Simulation summary

compound, symmetry, case, method, result
B4N3P, Cm, -0.5% biaxial strain parallel to (001), GFN1-xTB (tight binding), energy relative to the unstrained structure 0.779 meV atom⁻¹; average in-plane stress (tensile positive) -3.410 GPa
ZrSn2S4Se2, C2/m, +1.5% biaxial strain in the (001) plane, optB88-vdW, energy relative to the unstrained structure 4.053 meV atom⁻¹; average in-plane stress (tensile positive) 1.602 GPa
AlSb, F-43m, -2% uniaxial strain along [111], PET-OMat-S (machine-learned potential), energy relative to the unstrained structure 3.341 meV atom⁻¹; uniaxial stress (tension positive) -1.772 GPa
SrMg3SnN4, Cm, +1.5% biaxial strain parallel to (001), SevenNet-0 (machine-learned potential), energy relative to the unstrained structure 2.972 meV atom⁻¹; average in-plane stress (tensile positive) 2.090 GPa